Calculated properties

With r2SCAN, we obtain for La2ScAu3Ge4 (space group #115) a plasma frequency of 2.61 eV, a rms Fermi velocity of 4.77 ×10⁵ m/s, a resistivity times mean free path of 43.1 ×10⁻¹⁶ Ω m², a lowest plasma frequency of 1.06 eV, a highest plasma frequency of 3.10 eV and a resistivity times mean free path along best axis of 31.5 ×10⁻¹⁶ Ω m².